SnS (space group P-1); r²SCAN+rVV10; vibrational free energy (50 K) 25 meV/atom; vibrational free energy (100 K) 19 meV/atom; vibrational free energy (200 K) -5 meV/atom; vibrational free energy (298 K) -41 meV/atom; vibrational free energy (600 K) -194 meV/atom; vibrational free energy (1000 K) -456 meV/atom
trigonal Li2 P2 Th1 (space group P$\bar{3}$m1, trigonal); r²SCAN; vibrational free energy (50 K) 45 meV/atom; vibrational free energy (100 K) 42 meV/atom; vibrational free energy (200 K) 30 meV/atom; vibrational free energy (298 K) 8 meV/atom; vibrational free energy (600 K) -101 meV/atom; vibrational free energy (1000 K) -302 meV/atom
La2GeI2 (space group P-3m1); r²SCAN+rVV10; vibrational free energy (50 K) 17 meV/atom; vibrational free energy (100 K) 9 meV/atom; vibrational free energy (200 K) -21 meV/atom; vibrational free energy (298 K) -63 meV/atom; vibrational free energy (600 K) -236 meV/atom; vibrational free energy (1000 K) -526 meV/atom
double perovskite Ca$_2$ScOsO$_6$; r²SCAN; vibrational free energy (50 K) 64 meV/atom; vibrational free energy (100 K) 63 meV/atom; vibrational free energy (200 K) 55 meV/atom; vibrational free energy (298 K) 39 meV/atom; vibrational free energy (600 K) -47 meV/atom; vibrational free energy (1000 K) -216 meV/atom
cubic Cr4 Ge1 Se8 (space group F$\bar{4}$3m, cubic); r²SCAN; vibrational free energy (50 K) 32 meV/atom; vibrational free energy (100 K) 28 meV/atom; vibrational free energy (200 K) 10 meV/atom; vibrational free energy (298 K) -19 meV/atom; vibrational free energy (600 K) -151 meV/atom; vibrational free energy (1000 K) -385 meV/atom
monoclinic Mn1 O7 P2 Zn1 (space group P2$_1$/c, monoclinic); r²SCAN+U; vibrational free energy (50 K) 89 meV/atom; vibrational free energy (100 K) 88 meV/atom; vibrational free energy (200 K) 80 meV/atom; vibrational free energy (298 K) 66 meV/atom; vibrational free energy (600 K) -10 meV/atom; vibrational free energy (1000 K) -162 meV/atom
hexagonal K2 S2 (space group P$\bar{6}$2m, hexagonal); r²SCAN+rVV10; vibrational free energy (50 K) 28 meV/atom; vibrational free energy (100 K) 23 meV/atom; vibrational free energy (200 K) 1 meV/atom; vibrational free energy (298 K) -32 meV/atom; vibrational free energy (600 K) -176 meV/atom; vibrational free energy (1000 K) -427 meV/atom
tetragonal Ba3 Cu2 F2 O4 (space group I4/mmm, tetragonal); r²SCAN; vibrational free energy (50 K) 41 meV/atom; vibrational free energy (100 K) 38 meV/atom; vibrational free energy (200 K) 23 meV/atom; vibrational free energy (600 K) -119 meV/atom; vibrational free energy (1000 K) -333 meV/atom
HfRuP (space group P-62m); r²SCAN; vibrational free energy (50 K) 37 meV/atom; vibrational free energy (100 K) 34 meV/atom; vibrational free energy (200 K) 17 meV/atom; vibrational free energy (298 K) -10 meV/atom; vibrational free energy (600 K) -135 meV/atom; vibrational free energy (1000 K) -358 meV/atom
L-LiTa$_3$O$_8$; r²SCAN; vibrational free energy (50 K) 70 meV/atom; vibrational free energy (100 K) 69 meV/atom; vibrational free energy (200 K) 60 meV/atom; vibrational free energy (298 K) 44 meV/atom; vibrational free energy (600 K) -39 meV/atom; vibrational free energy (1000 K) -205 meV/atom
CaTi2SnO6 (space group Amm2); r²SCAN; vibrational free energy (50 K) 64 meV/atom; vibrational free energy (100 K) 63 meV/atom; vibrational free energy (200 K) 54 meV/atom; vibrational free energy (298 K) 37 meV/atom; vibrational free energy (600 K) -51 meV/atom; vibrational free energy (1000 K) -224 meV/atom
rhombohedral Ca1 F2 Sr1 (space group R$\bar{3}$m, rhombohedral); r²SCAN; vibrational free energy (50 K) 34 meV/atom; vibrational free energy (100 K) 31 meV/atom; vibrational free energy (200 K) 14 meV/atom; vibrational free energy (298 K) -14 meV/atom; vibrational free energy (600 K) -141 meV/atom; vibrational free energy (1000 K) -369 meV/atom
tugtupite (Na$_4$BeAlSi$_4$O$_{12}$Cl); r²SCAN; vibrational free energy (50 K) 86 meV/atom; vibrational free energy (100 K) 85 meV/atom; vibrational free energy (200 K) 77 meV/atom; vibrational free energy (298 K) 62 meV/atom; vibrational free energy (600 K) -15 meV/atom; vibrational free energy (1000 K) -169 meV/atom
trigonal Cs1 K2 O8 P2 Sc1 (space group P$\bar{3}$m1, trigonal); r²SCAN; vibrational free energy (50 K) 75 meV/atom; vibrational free energy (100 K) 73 meV/atom; vibrational free energy (200 K) 61 meV/atom; vibrational free energy (298 K) 41 meV/atom; vibrational free energy (600 K) -53 meV/atom; vibrational free energy (1000 K) -232 meV/atom
hexagonal Ga1 Se1 (space group P$\bar{6}$m2, hexagonal); r²SCAN+rVV10; vibrational free energy (50 K) 30 meV/atom; vibrational free energy (100 K) 25 meV/atom; vibrational free energy (200 K) 5 meV/atom; vibrational free energy (298 K) -26 meV/atom; vibrational free energy (600 K) -165 meV/atom; vibrational free energy (1000 K) -409 meV/atom
hexagonal B2 Co3 Gd1 (space group P6/mmm, hexagonal); r²SCAN; vibrational free energy (50 K) 56 meV/atom; vibrational free energy (100 K) 55 meV/atom; vibrational free energy (200 K) 44 meV/atom; vibrational free energy (298 K) 26 meV/atom; vibrational free energy (600 K) -70 meV/atom; vibrational free energy (1000 K) -253 meV/atom